Computed values

hexagonal KScO2 [P6_3/mmc, #194], (11-20) face, 8.0-Å-thick slab | HSE06 | calculated smallest direct gap: 3.329 eV
trigonal CsKAg2Te2 [P-3m1, #164], temperature: 300, bands: hse06, carriers: holes, doping: 19 | perturbation theory (r2SCAN) | electronic permittivity, as AMSET was given it: 6.5
cubic Zr3Ag [Pm-3n, #223], using the Zr3Zn cell parameters | TPSS | density of states within about 0.2 eV of the Fermi level: 1.299 states/eV per atom
bixbyite La2O3, positive charge carriers (holes) | r2SCAN + SOC | highest power factor over relaxation time (300 K): 3.7 ×10¹⁰ W/(m K² s) | highest power factor over relaxation time (600 K): 5.2 ×10¹⁰ W/(m K² s)
AgNb13O33 [C2] | r2SCAN | electrons per atom (filled shells, Ag 4d): 9.9 | band centre from the valence band top (filled shells, Ag 4d): -1.52 eV | electrons per atom (filled shells, Nb 4d): 2.5 | band centre from the valence band top (filled shells, Nb 4d): -4.13 eV | electrons per atom (filled shells, O 2p): 4.8 | band centre from the valence band top (filled shells, O 2p): -2.87 eV
LaMg3 [P63/mmc] | r2SCAN | field gradient Vzz (La): 5.11 ×10²¹ V/m² | field gradient's asymmetry (La): 0.00 | quadrupole coupling size (La): 25.4 MHz | highest NQR line (La): 5.45 MHz | field gradient Vzz (Mg): 0.75 ×10²¹ V/m² | field gradient's asymmetry (Mg): 0.95
orthorhombic La2MgBi5 [Cmmm, #65] | r2SCAN+rVV10 | electrons per atom (filled shells, La 5d): 2.2 | electrons per atom (filled shells, La 4f): 0.2 | band centre from the Fermi level (filled shells, La 4f): -1.17 eV | electrons per atom (filled shells, Bi 6s): 1.8 | band centre from the Fermi level (filled shells, Bi 6s): -10.90 eV | electrons per atom (filled shells, Bi 6p): 3.4
CrN(100) with an InGaP2(100) [zincblende (110)] overlayer | r2SCAN+rVV10 with HSE06 band edges | valence offset (film less substrate): 0.18 eV | conduction offset (film less substrate): 0.35 eV